We ran DFT-r2SCAN on a neutral C-site vacancy (V_{C}) (site 2 of 4) in triclinic zirconium tantalum carbide (Zr3Ta4C7) [P-1] (42-atom cell) and found that its mean outward shift of the defect site's first shell of neighbours is 0.117 Å and its largest shift of a host atom is 0.159 Å.

We ran DFT-r2SCAN on a neutral Al-site vacancy (V_{Al}) in monoclinic ordered In0.6Al0.4As [C2/m] (30-atom cell) and found that its mean outward shift of the defect site's first shell of neighbours is 0.196 Å and its largest shift of a host atom is 0.263 Å.

When a neutral Se-on-Ta antisite defect (Se_{Ta}) (site 3 of 3) in rhombohedral Ta3MoS7Se [R3m] (36-atom cell) is calculated with r2SCAN+D3(BJ), the mean outward shift of the defect site's first shell of neighbours is 0.164 Å and the largest shift of a host atom is 0.204 Å.